Calculated properties

With r2SCAN with HSE06 band edges, we obtain for Zn on Sn's site in Zn2SnO4 (space group P4122) (remark: further charges may be stable) a (−1/−2) thermodynamic transition level above the valence band edge of 1.95 eV and a (−1/−2) thermodynamic transition level below the conduction band edge of 1.31 eV.
Calculations on N on Te's site in stannite Cu2ZnSiTe4 (space group I-42m) with r2SCAN+rVV10 with HSE06 band edges yield a (0/−1) thermodynamic transition level above the valence band edge of 0.04 eV and a (0/−1) thermodynamic transition level below the conduction band edge of 0.99 eV.
Calculations on Be on Si's site next to interstitial O in 4H-SiC (space group P63mc) with HSE06 (remark: Be_Si–O_i can rearrange into a lower defect) yield a (0/−1) thermodynamic transition level above the valence band edge of 1.38 eV, a (0/−1) thermodynamic transition level below the conduction band edge of 1.76 eV, a (−1/−2) thermodynamic transition level above the valence band edge of 1.84 eV and a (−1/−2) thermodynamic transition level below the conduction band edge of 1.30 eV.
With PBE0, we obtain for a nearest-neighbor Li(Al)–Mg(Al) pair in 2H-aluminum nitride a (+1/0) thermodynamic transition level above the valence band edge of 0.72 eV, a (0/−1) thermodynamic transition level above the valence band edge of 1.29 eV, a (−1/−2) thermodynamic transition level above the valence band edge of 1.96 eV and a (−2/−3) thermodynamic transition level above the valence band edge of 3.09 eV.
With r2SCAN with HSE06 band edges, we obtain for the H(i) defect in Cs2O9P2U (space group Pmmn) a (+1/0) thermodynamic transition level above the valence band edge of 2.95 eV and a (+1/0) thermodynamic transition level below the conduction band edge of 1.41 eV.
Calculations on Er on Pd's site in PdB2O4 (space group I-42d) (site 4a at 0 0 0) with HSE06 (remark: further charges may be stable; 4f levels left out) yield a (+1/0) thermodynamic transition level above the valence band edge of 2.45 eV and a (+1/0) thermodynamic transition level below the conduction band edge of 0.48 eV.
Calculations on a nearest-neighbor Mg(Si)–Mg(Si) pair in β-silicon nitride (space group P63/m) with PBE0 (remark: the host may rearrange around Mg_Si–Mg_Si(-1)) yield a (−1/−2) thermodynamic transition level above the valence band edge of 1.90 eV.
With r2SCAN+rVV10 with HSE06 band edges, we obtain for Ta on Mo's site in alpha-MoO3 (space group Pnma) (remark: further charges may be stable) a (+2/0) thermodynamic transition level above the valence band edge of 1.16 eV, a (+2/0) thermodynamic transition level below the conduction band edge of 2.11 eV, a (0/−1) thermodynamic transition level above the valence band edge of 1.40 eV and a (0/−1) thermodynamic transition level below the conduction band edge of 1.87 eV.
Calculations on the Sb(Ag) defect in monoclinic silver antimony sulfide (space group C2/c) (atomic position 4e: 0, 0.49, 0.25) with HSE06 yield a (+2/0) thermodynamic transition level above the valence band edge of 1.06 eV, a (+2/0) thermodynamic transition level below the conduction band edge of 1.06 eV, a (0/−1) thermodynamic transition level above the valence band edge of 1.66 eV, a (0/−1) thermodynamic transition level below the conduction band edge of 0.46 eV, a (−1/−2) thermodynamic transition level above the valence band edge of 1.72 eV and a (−1/−2) thermodynamic transition level below the conduction band edge of 0.40 eV.
Calculations on F on Se's site in Cu3GaAl2Se6 (space group C2) (site 4c at 0.25 0.38 0.0) with r2SCAN with HSE06 band edges (remark: further charges may be stable) yield a (+1/−1) thermodynamic transition level above the valence band edge of 1.11 eV and a (+1/−1) thermodynamic transition level below the conduction band edge of 0.80 eV.
With DD-RSH-CAM, we obtain for the H(i) defect in thallium bismuth telluride (space group R-3m) a (+1/0) thermodynamic transition level above the valence band edge of 0.49 eV and a (+1/0) thermodynamic transition level below the conduction band edge of 0.00 eV.
Calculations on Sc on Zn's site in rutile ZnF2 (space group P42/mnm) with r2SCAN with HSE06 band edges (remark: further charges may be stable) yield a (+1/0) thermodynamic transition level above the valence band edge of 5.29 eV and a (+1/0) thermodynamic transition level below the conduction band edge of 0.87 eV.
With HSE06, we obtain for the Ni(Hf) defect in ferroelectric orthorhombic hafnia a (+2/−1) thermodynamic transition level above the valence band edge of 0.99 eV, a (+2/−1) thermodynamic transition level below the conduction band edge of 5.10 eV, a (−1/−2) thermodynamic transition level above the valence band edge of 1.28 eV, a (−1/−2) thermodynamic transition level below the conduction band edge of 4.81 eV, a (−2/−3) thermodynamic transition level above the valence band edge of 5.24 eV and a (−2/−3) thermodynamic transition level below the conduction band edge of 0.84 eV.
Calculations on Ag on Zn's site in AgZnInSe3 (space group Cm) with HSE06 yield a (0/−1) thermodynamic transition level above the valence band edge of 0.10 eV and a (0/−1) thermodynamic transition level below the conduction band edge of 0.85 eV.
Calculations on Y on Hf's site in HfZrO4 (space group P21) with DD-RSH-CAM (remark: further charges may be stable) yield a (+1/−1) thermodynamic transition level above the valence band edge of 1.50 eV and a (+1/−1) thermodynamic transition level below the conduction band edge of 5.24 eV.
With r2SCAN with HSE06 band edges, we obtain for B on Mg's site in MgO (space group Fm-3m) a (+1/0) thermodynamic transition level above the valence band edge of 5.52 eV, a (+1/0) thermodynamic transition level below the conduction band edge of 1.02 eV and a (0/−1) thermodynamic transition level above the valence band edge of 6.27 eV.